First-principles data

formula	symmetry	method	result
PbMnGe2Cl8	P-1	r²SCAN+U+rVV10 shifted to the HSE06 gap	static refractive index n(0) 2.02; high-frequency dielectric constant 4.08; n at 589 nm 2.09; Δn (long-wavelength limit) 0.061; Δn(589 nm) 0.068; Abbe number V$_d$ 20
monoclinic BiLaK$_2$Te$_4$	P2/m, no. 10	r²SCAN shifted to the HSE06 gap + SOC	static refractive index n(0) 2.93; high-frequency dielectric constant 8.56; n at 589 nm 3.96; Δn (long-wavelength limit) 0.379; Δn(589 nm) 1.231; direct absorption onset at α = 1 μm⁻¹ 1.68 eV
monoclinic C$_{11}$H$_7$ClFN$_3$O	Cc, no. 9	r²SCAN+rVV10 shifted to the HSE06 gap	static refractive index n(0) 1.84; high-frequency dielectric constant 3.37; n at 589 nm 1.91; Δn (long-wavelength limit) 0.358; Δn(589 nm) 0.407; Abbe number V$_d$ 13
tetragonal Cu$_4$O$_3$	I4$_1$/amd, no. 141	r²SCAN shifted to the HSE06 gap	static refractive index n(0) 2.56; high-frequency dielectric constant 6.55; n at 589 nm 2.86; Δn (long-wavelength limit) 0.114; Δn(589 nm) 0.155; direct absorption onset at α = 1 μm⁻¹ 2.57 eV
triclinic ZnCuP$_2$O$_7$	P-1, no. 2	r²SCAN shifted to the HSE06 gap	static refractive index n(0) 1.72; high-frequency dielectric constant 2.95; n at 589 nm 1.74; Δn (long-wavelength limit) 0.117; Δn(589 nm) 0.136; Abbe number V$_d$ 40
triclinic C$_{24}$H$_{26}$N$_4$S$_2$	P-1, no. 2	r²SCAN+rVV10 shifted to the HSE06 gap	static refractive index n(0) 1.93; high-frequency dielectric constant 3.72; n at 589 nm 2.12; Δn (long-wavelength limit) 0.645; Δn(589 nm) 1.041; direct absorption onset at α = 1 μm⁻¹ 2.84 eV
tetragonal SnBaTl$_2$Se$_4$	I-42m, no. 121	r²SCAN+rVV10 shifted to the HSE06 gap	static refractive index n(0) 2.84; high-frequency dielectric constant 8.08; n at 589 nm 3.34; Δn (long-wavelength limit) 0.132; Δn(589 nm) 0.363; direct absorption onset at α = 1 μm⁻¹ 2.20 eV
C5H4O2S3	P21/c	r²SCAN+rVV10 shifted to the HSE06 gap	static refractive index n(0) 2.02; high-frequency dielectric constant 4.08; n at 589 nm 2.21; Δn (long-wavelength limit) 0.108; Δn(589 nm) 0.252; direct absorption onset at α = 1 μm⁻¹ 2.57 eV
orthorhombic ScCuSrTe$_2$Se	Cmcm, no. 63	r²SCAN+rVV10 shifted to the HSE06 gap	static refractive index n(0) 2.96; high-frequency dielectric constant 8.74; n at 589 nm 3.43; Δn (long-wavelength limit) 0.120; Δn(589 nm) 0.095; direct absorption onset at α = 1 μm⁻¹ 1.54 eV
monoclinic HfCu$_2$Te$_2$Se	C2/m, no. 12	r²SCAN shifted to the HSE06 gap	static refractive index n(0) 3.47; high-frequency dielectric constant 12.0; n at 589 nm 3.49; Δn (long-wavelength limit) 0.641; Δn(589 nm) 0.810; direct absorption onset at α = 1 μm⁻¹ 0.82 eV
monoclinic TlEuS$_2$O$_8$	P2/c, no. 13	r²SCAN shifted to the HSE06 gap	static refractive index n(0) 1.74; high-frequency dielectric constant 3.02; n at 589 nm 1.80; Δn (long-wavelength limit) 0.109; Δn(589 nm) 0.157; direct absorption onset at α = 1 μm⁻¹ 2.74 eV
rhombohedral BiCsSe$_2$	R-3m, no. 166	r²SCAN+rVV10 shifted to the HSE06 gap	static refractive index n(0) 2.93; high-frequency dielectric constant 8.56; n at 589 nm 3.47; Δn (long-wavelength limit) 0.255; Δn(589 nm) 0.481; direct absorption onset at α = 1 μm⁻¹ 2.26 eV
monoclinic V$_3$SnO$_9$	Cc, no. 9	r²SCAN+U shifted to the HSE06 gap	static refractive index n(0) 2.10; high-frequency dielectric constant 4.43; n at 589 nm 2.76; Δn (long-wavelength limit) 0.125; Δn(589 nm) 0.726; direct absorption onset at α = 1 μm⁻¹ 1.89 eV
monoclinic UBa$_2$Cs$_3$S$_6$	C2/m, no. 12	r²SCAN+rVV10 shifted to the HSE06 gap	static refractive index n(0) 2.05; high-frequency dielectric constant 4.19; n at 589 nm 2.13; Δn (long-wavelength limit) 0.037; Δn(589 nm) 0.046; Abbe number V$_d$ 15
LiAgHgBr4	Imma	r²SCAN+rVV10 shifted to the HSE06 gap	static refractive index n(0) 2.12; high-frequency dielectric constant 4.48; n at 589 nm 2.33; Δn (long-wavelength limit) 0.042; Δn(589 nm) 0.105; direct absorption onset at α = 1 μm⁻¹ 2.21 eV
C11H11ClO3	P21	r²SCAN+rVV10 shifted to the HSE06 gap	static refractive index n(0) 1.86; high-frequency dielectric constant 3.47; n at 589 nm 2.03; Δn (long-wavelength limit) 0.653; Δn(589 nm) 0.995; direct absorption onset at α = 1 μm⁻¹ 3.15 eV
triclinic C$_{26}$H$_{22}$CuN$_4$O$_{10}$	P-1, no. 2	r²SCAN+rVV10 shifted to the HSE06 gap	static refractive index n(0) 1.73; high-frequency dielectric constant 2.98; n at 589 nm 1.76; Δn (long-wavelength limit) 0.254; Δn(589 nm) 0.278; Abbe number V$_d$ 28
monoclinic InBa$_2$F$_7$	P2$_1$/c, no. 14	r²SCAN shifted to the HSE06 gap	static refractive index n(0) 1.53; high-frequency dielectric constant 2.34; n at 589 nm 1.54; Δn (long-wavelength limit) 0.006; Δn(589 nm) 0.006; Abbe number V$_d$ 88
monoclinic CsHS$_3$	P2$_1$, no. 4	r²SCAN+rVV10 shifted to the HSE06 gap	static refractive index n(0) 1.96; high-frequency dielectric constant 3.84; n at 589 nm 2.04; Δn (long-wavelength limit) 0.140; Δn(589 nm) 0.166; Abbe number V$_d$ 15
orthorhombic ZrInCuSeS$_2$	Cmcm, no. 63	r²SCAN shifted to the HSE06 gap	static refractive index n(0) 3.26; high-frequency dielectric constant 10.6; n at 589 nm 3.84; Δn (long-wavelength limit) 0.205; Δn(589 nm) 0.810; direct absorption onset at α = 1 μm⁻¹ 1.25 eV
CuScOSe	P2221	r²SCAN shifted to the HSE06 gap	static refractive index n(0) 2.42; high-frequency dielectric constant 5.88; n at 589 nm 2.69; Δn (long-wavelength limit) 0.083; Δn(589 nm) 0.031; direct absorption onset at α = 1 μm⁻¹ 2.19 eV
monoclinic InIBr$_2$	C2/m, no. 12	r²SCAN+rVV10 shifted to the HSE06 gap	static refractive index n(0) 2.10; high-frequency dielectric constant 4.41; n at 589 nm 2.19; Δn (long-wavelength limit) 0.084; Δn(589 nm) 0.106; Abbe number V$_d$ 15
tetragonal Cs$_4$OAt$_2$	I4/mmm, no. 139	r²SCAN+rVV10 shifted to the HSE06 gap	static refractive index n(0) 1.79; high-frequency dielectric constant 3.20; n at 589 nm 1.84; Δn (long-wavelength limit) 0.052; Δn(589 nm) 0.088; direct absorption onset at α = 1 μm⁻¹ 3.41 eV
monoclinic CuAs$_2$O$_6$	C2/m, no. 12	r²SCAN shifted to the HSE06 gap	static refractive index n(0) 1.94; high-frequency dielectric constant 3.75; n at 589 nm 1.97; Δn (long-wavelength limit) 0.121; Δn(589 nm) 0.140; Abbe number V$_d$ 36
monoclinic Mg$_3$CaSi$_4$O$_{12}$	C2, no. 5	r²SCAN shifted to the HSE06 gap	static refractive index n(0) 1.64; high-frequency dielectric constant 2.69; n at 589 nm 1.65; Δn (long-wavelength limit) 0.022; Δn(589 nm) 0.023; Abbe number V$_d$ 77
monoclinic NiBa$_2$H$_4$	C2/c, no. 15	r²SCAN shifted to the HSE06 gap	static refractive index n(0) 2.56; high-frequency dielectric constant 6.56; n at 589 nm 3.03; Δn (long-wavelength limit) 0.090; Δn(589 nm) 0.110; direct absorption onset at α = 1 μm⁻¹ 1.46 eV
C18H34MgN4O14	P-1	r²SCAN+rVV10 shifted to the HSE06 gap	static refractive index n(0) 1.63; high-frequency dielectric constant 2.67; n at 589 nm 1.66; Δn (long-wavelength limit) 0.275; Δn(589 nm) 0.310; Abbe number V$_d$ 28
triclinic La$_2$Ba$_2$Si$_4$O$_{13}$	P-1, no. 2	r²SCAN shifted to the HSE06 gap	static refractive index n(0) 1.75; high-frequency dielectric constant 3.05; n at 589 nm 1.77; Δn (long-wavelength limit) 0.005; Δn(589 nm) 0.005; Abbe number V$_d$ 62
orthorhombic Np$_2$ClF$_5$	Immm, no. 71	r²SCAN shifted to the HSE06 gap	static refractive index n(0) 1.70; high-frequency dielectric constant 2.90; n at 589 nm 1.72; Δn (long-wavelength limit) 0.065; Δn(589 nm) 0.073; Abbe number V$_d$ 47
Ba2WN3	P-1	r²SCAN shifted to the HSE06 gap	static refractive index n(0) 2.58; high-frequency dielectric constant 6.66; n at 589 nm 2.76; Δn (long-wavelength limit) 0.222; Δn(589 nm) 0.457; direct absorption onset at α = 1 μm⁻¹ 1.42 eV
trigonal Mo$_2$InScO$_8$	P-3m1, no. 164	r²SCAN+U shifted to the HSE06 gap	static refractive index n(0) 2.00; high-frequency dielectric constant 3.99; n at 589 nm 2.07; Δn (long-wavelength limit) 0.017; Δn(589 nm) 0.007; Abbe number V$_d$ 20
orthorhombic sodium ditungstate	Cmc2$_1$, no. 36	r²SCAN shifted to the HSE06 gap	static refractive index n(0) 2.10; high-frequency dielectric constant 4.43; n at 589 nm 2.18; Δn (long-wavelength limit) 0.066; Δn(589 nm) 0.072; Abbe number V$_d$ 20